Computed values

crystal & symmetry & theory & shear modulus [GPa] & Young's modulus [GPa] & Poisson ratio & density [g/cm³] & hydrostatic bulk modulus [GPa] & universal anisotropy index \\
\hline
hexagonal Hf$_{2}$RuGa$_{3}$ & P6$_{3}$/mmc & DFT (r2SCAN) & 90.9 & 229 & 0.26 & 11.3 & 160 & 0.22 \\